Computed values

[r2SCAN+rVV10] Nb2S2IBr in Imm2: volume of the unit cell = 572.6 Å³, number of formula units Z = 4
[rev-vdW-DF2] WReS4 in Cm: volume of the unit cell (12 atoms) = 213.3 Å³
[PET-OMat-S (machine-learned potential)] Tl2NiPbTe4 in I-42m: volume of the unit cell (Z = 2) = 500.2 Å³
[DFT (LDA)] TaPtCuAl in F-43m: volume of the unit cell = 231.2 Å³, number of formula units Z = 4, volume per atom = 14.45 Å³
[HSE12] BaPt2In2 in I4/mmm: volume of the unit cell = 243.3 Å³, number of atoms in the cell = 10, volume per atom = 24.33 Å³
[optB86b-vdW] PdAu7 in Fm-3m: volume of the unit cell = 547.7 Å³, number of atoms in the cell = 32, volume per atom = 17.12 Å³
[PET-OMAD-S (machine-learned potential)] tetragonal CsPb2Br5 in I4/mcm: volume of the unit cell (Z = 4) = 1069 Å³
[r2SCAN+rVV10] Sr2ZnO2Br2 in I4/mmm: volume of the unit cell = 273.4 Å³, number of formula units Z = 2
[Stillinger-Weber (force field)] Cd2Zn2STe3 in Pmm2: volume of the unit cell = 229.3 Å³, number of formula units Z = 1
[DFT-PBEsol] AgSnBi in R-3m: volume of the unit cell (hexagonal axes, Z = 6) = 504.0 Å³, volume per atom = 28.00 Å³
[DFT-r2SCAN] MgTlAlSeTe3 in P1: volume of the unit cell (7 atoms) = 230.3 Å³
[DFT-r2SCAN] Rb2Ba6Sb5HO in I4/mcm: volume of the unit cell (Z = 4) = 2235 Å³, volume per atom = 37.25 Å³
[DFT (LDA)] SnGeSb8S14 in P2/m: volume of the unit cell = 536.4 Å³, number of atoms in the cell = 24
[WC] Ti4C3O in Pm-3m: volume of the unit cell = 78.70 Å³, number of atoms in the cell = 8
[vdW-DF3-opt2] Ba3Mg2Cu2Sb4 in P-3m1: volume of the unit cell (Z = 1) = 329.8 Å³
[PET-OMat-S (machine-learned potential)] CdMn3Se2Te2 in R3m (remark: not the ground state): volume of the unit cell (hexagonal axes) = 719.4 Å³, number of formula units Z = 3